Simulation summary

Formula & Symmetry & Functional & Result \\
\hline
BaCu$_2$Al$_3$ & Cmcm & r²SCAN & volume of the unit cell (24 atoms) 457.4 Å³ \\
TmLu$_3$C$_2$O$_2$ & R-3m & r²SCAN & volume of the conventional unit cell (hexagonal axes, 48 atoms) 677.8 Å³ \\
CsCl-type ThBi & - & PET-MAD-S 1.6 (machine-learned potential) & cell volume 61.30 Å³; number of atoms in the cell 2; volume per atom 30.65 Å³ \\
MoNi$_2$Si$_2$ & P4/mbm & PET-OMat-S (machine-learned potential) & unit cell volume 121.4 Å³; number of formula units Z 2; volume per atom 12.14 Å³ \\
S6O18 & R-3 & r2SCAN+D4 & unit-cell volume (hexagonal axes, Z = 3) 1020 Å³ \\
Hg$_6$SeTe$_5$ & Cm & Stillinger-Weber (force field) & unit cell volume (24 atoms) 785.1 Å³ \\
PdSe4Ti & #10 & r2SCAN+rVV10 & unit cell volume (6 atoms) 130.3 Å³; volume per atom 21.71 Å³ \\
VAlO3 & R-3 & MACE-MPA-0 (machine-learned potential) & unit cell volume (hexagonal axes, 30 atoms) 289.1 Å³; volume per atom 9.637 Å³ \\